Formula; Symmetry; Theory; Result
Tb2Ni2Zn; Immm; r2SCAN; "elastic constant (C44) 20.1 GPa; elastic constant (C55) 32.5 GPa; elastic constant (C66) 50.4 GPa"
cesium aluminum sulfate; P-3m1, No. 164; r2SCAN shifted to the HSE06 gap; "onset of direct absorption at 1 per μm 9.00 eV; calculated onset above band gap 1.44 eV; onset of direct absorption at 10 per μm 9.66 eV; direct absorption at 589 nm 0.00 per μm; efficiency of an ideal solar cell 0.5 μm thick by direct absorption 0.0 %"